Simulation summary

ScIn8(AsF6)7F6 [R-3] was studied in DFT-r2SCAN, where its unit cell volume (hexagonal axes) equals 2855 Å³ and its number of formula units Z equals 3.

V2ZrC [Cmcm, no. 63] was studied in PET-OMat-S (machine-learned potential), where its unit-cell volume equals 207.0 Å³ and its number of atoms in the cell equals 16.

VSbO5 [C2/c, no. 15] was studied in r2SCAN+rVV10, where its cell volume V (28 atoms) equals 395.4 Å³.

TiPd3 [I4/mmm] was studied in DFT-PBEsol (remark: doubtful: it relaxed to a cell whose proportions differ from the given one's by over 8%), where its volume of the conventional unit cell (8 atoms) equals 116.3 Å³.

Within DFT-HSE06, Zn4SSe2Te [Pmm2] is found to have a conventional cell volume of 189.6 Å³ and a number of formula units Z of 1.

Within DFT-r2SCAN, TaGa2 [Cmmm] is found to have a unit cell volume of 191.5 Å³ and a number of formula units Z of 4.

Within DFT-r2SCAN, ordered Ba0.5Sr0.5O [R-3m, no. 166] is found to have a cell volume (hexagonal axes, 12 atoms) of 229.8 Å³.

ZrMg2 [Cmcm, no. 63] was studied in DFT-r2SCAN, where its cell volume V equals 270.5 Å³ and its number of atoms in the cell equals 12.

Within MACE-MPA-0 (machine-learned potential), Si2SnGe [P-4m2] is found to have a conventional cell volume of 98.18 Å³ and a number of formula units Z of 1.

PdCoZr4 [P4/mcc, no. 124] was studied in DFT-r2SCAN, where its unit cell volume equals 230.5 Å³ and its number of atoms in the cell equals 12.

S [Pmma, no. 51] was studied in PBE+D3(BJ), where its conventional cell volume (4 atoms) equals 73.57 Å³ and its volume per atom equals 18.39 Å³.

Within DFT-r2SCAN, AlGa2As2Sb [P3m1, no. 156] is found to have a unit-cell volume (6 atoms) of 148.8 Å³ and a volume per atom of 24.80 Å³.